Calculated properties

trigonal Li3Lu2ScTe6 (space group No. 162) was studied in DFT (r2SCAN), where its lowest optical-branch frequency at the BZ center (negative for an imaginary mode) equals 64.41 cm⁻¹, its average high-frequency dielectric constant equals 8.326 and its direction-averaged n(0) equals 2.885.

orthorhombic BaSrCuSi3 (space group No. 69) was studied in DFT (r2SCAN), where its fraction of incident sunlight absorbed by an opaque specimen equals 59 %, its luminous transmittance T_lum for a 10 nm thin film equals 34 %, its spectral width of the hyperbolic regime equals 0.00 eV and its absorptive part ε_2 of the interband dielectric function averaged from 800 to 2500 nm equals 15.

orthorhombic Si5Ge4Sn (space group No. 44) ([001] axis strained uniaxially by +1.2%) was studied in hybrid DFT (HSE06), where its mean atomic volume equals 22.5 A^3/atom.

Within DFT (r2SCAN), Sr2CuAl (space group Amm2) (remark: metallic, and in good metals electrons carry most of the heat) is found to have a B/G of 2.30, a longitudinal sound velocity of 3.64 km s⁻¹, a transverse sound velocity of 1.91 km s⁻¹, a Debye velocity of 2.14 km s⁻¹, a Debye temperature of 203 K and a κ_min of 0.42 W m-1 K-1.

Within hybrid DFT (HSE06), orthorhombic HgGeSe (space group No. 31) is found to have a calculated E_g of 0.54 eV.

Within DFT (r2SCAN), monoclinic SmZrF7 (space group No. 14) is found to have a heat of formation of -4.22 eV atom⁻¹.

Within DFT (r2SCAN), the (10-17) surface of AgSn2P (space group R-3m) is found to have a surface energy of 0.51 J m-2.

BiNpBr6 (space group C2/m) was studied in r2SCAN+rVV10, where its net magnetization equals 0.50 μB/atom.

Within DFT (r2SCAN), monoclinic TlCr3S5 (space group No. 12) (300 K) is found to have a third- to second-order force ratio F_3/F_2 in percent at classical thermal displacements of 16, a 4ph percentage of the scattering rate of heat-carrying modes of 18 and a percentage contribution of tunneling to thermal conductivity of 7.

Within DFT (r2SCAN), rhombohedral W7Co6 (space group No. 166) is found to have an unscreened plasma energy of the conduction electrons of 2.54 eV, a minimum unscreened plasma energy over polarizations of 2.09 eV, a ħω of the lowest plasmon of 22.90 eV, a localised surface plasmon Q factor (−ε_1/ε_2) for 633 nm light of 0.02, a fraction of incident sunlight absorbed by an opaque specimen of 36 % and a luminous transmittance T_lum for a 10 nm thin film of 15 %.

tetragonal AgCuAl2Te4 (space group No. 82) was studied in r2SCAN+rVV10, where its average linear coefficient of thermal expansion (CTE) at 1000 K equals 8.6 10⁻⁶/K and its average linear coefficient of thermal expansion (CTE) at 1300 K equals 8.6 10⁻⁶/K.

rhombohedral Sr2CaPd7B2 (space group No. 166) was studied in DFT (r2SCAN), where its incompressibility equals 103 GPa.